Computed values

Compound  Space group  Method  E_g (r2SCAN, no SOC) [eV]
Bi3ScS6  R-3  r²SCAN  1.96
cubic cadmium peroxide  Pa-3, no. 205  r²SCAN  1.90
Na2CaPbBr6  R3  r²SCAN  4.34
Rb2CeTe3  C2/m, no. 12  r²SCAN  0.91